Q: What does r²SCAN+D4 give for stibioclaudetite (SbAsO3) (P21/c)?
A: The E_f is -1.4 eV per atom.

Task: estimate the PET-MAD-S 1.6 (machine-learned potential) result for TaPt₂S₃Se₃ (Cm) (remark: doubtful: it includes the strain energy of another functional's geometry).
Answer: E_f -0.6 eV per atom